According to r²SCAN, AlNiSc₄ in F4̄3m has an Al quadrupolar coupling constant CQ (absolute value) of 4.18 MHz and a highest Al NQR frequency of 1.25 MHz.
At the r²SCAN level, NiIr4CuGa2 in P4/mmm shows a V/N of 13.3 A^3/atom.
According to r2SCAN+rVV10 with HSE06 band edges, Nb on Zr's site in Zr2SeS3 in C2/m (site 4i at 0.25 0 0.12) has an emission FWHM at 300 K for hole capture in charge state 0 of 0.30 eV.
At the r²SCAN level, PTi in P6₃/mmc shows a formation energy of -1.31 eV per atom. As measured, PTi (P63/mmc) has a formation enthalpy of -282.8 kJ/mol (298 K).
At the r2SCAN+rVV10 level, the (0001) surface of Sb2Se2S in R-3m shows a surface ionization potential (IP) of 5.41 eV.
According to r2SCAN shifted to the HSE06 gap, Mg₂N₄SrW in Pmn2₁ has a direct absorption onset at α = 1 μm⁻¹ of 4.49 eV, a calculated absorption edge offset above Eg of 0.60 eV, a direct absorption onset at α = 10 μm⁻¹ of 4.62 eV, a direct-transition absorption coefficient α(589 nm) of 0.00 per μm and an ideal solar cell efficiency for a 0.5 μm thick absorber with direct absorption only of 0.0 %.
According to r2SCAN+U shifted to the HSE06 gap, Ba₂MnO₄ in Pnma has a calculated absorption edge offset above Eg of 0.04 eV, a direct absorption onset at α = 10 μm⁻¹ of 4.08 eV, a direct-transition absorption coefficient α(589 nm) of 0.00 per μm and an ideal solar cell efficiency for a 0.5 μm thick absorber with direct absorption only of 7.9 %.
At the MACE-MPA-0 (machine-learned potential) level, Br₆MgNa₂Sn in R3 shows an incompressibility of 22 GPa.
At the evGW@r2SCAN level, Cd₂MgSe₄Zn in Pm (under 1 GPa) shows a calculated minimum direct band gap of 2.607 eV.
According to GGA-PBEsol, CoIn₅La in P4/mmm (remark: without LO-TO splitting) has a highest-frequency Γ mode without LO–TO splitting of 187 1/cm.
According to r²SCAN, the (100) C₂Ge₇Sn surface in I4̄m2 (film thickness 5.6 Å) (remark: doubtful: the cells may differ in a second way, such as a distortion that only some of them made, so their differences needn't come from the stated change) has an E_surf of 0.87 J/m².
At the r²SCAN level, CaIn₆Ni in P4/mmm shows an incompressibility of 56 GPa.